Simulation summary

orthorhombic Mg₃S₂Te (space group Immm) by LDA → volume 20 Å³/atom